Calculated properties

RbZnCl3 (space group Cmc21)
functional: r²SCAN+rVV10
electron effective mass: 0.44 m0

tetragonal thallium indium diselenide (space group I4/mcm)
functional: r²SCAN+rVV10
electron effective mass: 0.43 m0

ordered Cs0.5Rb0.5CaP (space group P4mm)
functional: LDA
electron effective mass: 0.27 m0

HgSrCl6 (space group P-1)
functional: r²SCAN+rVV10
electron effective mass: 8.70 m0

NaAgMoCl6 (space group P-31c)
functional: r²SCAN+U
electron effective mass: 3.70 m0

ZrCaK2Se4 (space group P2/m)
functional: r²SCAN+rVV10
electron effective mass: 0.65 m0

PdZrBa2O6 (space group Fm-3m)
functional: LDA
remark: doubtful
electron effective mass: 0.38 m0

BiBa4Te2Br (space group I4/mmm)
functional: HSEsol
remark: doubtful
electron effective mass: 0.35 m0

C10H11MnO3 (space group P2_1/m)
functional: r²SCAN+rVV10
electron effective mass: 8.60 m0

GeH4 (space group P212121)
functional: r²SCAN+rVV10
electron effective mass: 0.52 m0

C17H15BrO3S (space group P-1)
functional: r²SCAN+rVV10
electron effective mass: 8.90 m0

YCrGeO5 (space group Pbam)
functional: r²SCAN+U
electron effective mass: 1.20 m0

MnLiF4 (space group P2_1/c)
functional: r²SCAN+U
electron effective mass: 7.30 m0

RaH2Cl4 (space group Fddd)
functional: r²SCAN+rVV10
electron effective mass: 0.49 m0

Pb2NpS4 (space group Pbam)
functional: r²SCAN+rVV10
electron effective mass: 4.90 m0

BaRa3O4 (space group Cmmm)
functional: r2SCAN
remark: doubtful
electron effective mass: 0.50 m0

Li3Pm2YTe6 (space group C2/m)
functional: r²SCAN+rVV10
electron effective mass: 0.39 m0

BaSrAlNbO6 (space group F-43m)
functional: r2SCAN
remark: doubtful
electron effective mass: 1.00 m0

C20H22B2N2O14 (space group P-1)
functional: r²SCAN+rVV10
electron effective mass: 8.30 m0

C8H8N18O8 (space group P-1)
functional: LDA
electron effective mass: 8.38 m0

Sr2Ta2O7 (space group C2/m)
functional: r2SCAN
electron effective mass: 2.60 m0

NbAc2NaO6 (space group P2_1/c)
functional: r2SCAN
electron effective mass: 2.50 m0

NbCuO3 (space group R-3)
functional: PBEsol
electron effective mass: 2.16 m0

AlZn2CuTe4 (space group I-42m)
functional: EV93
electron effective mass: 0.14 m0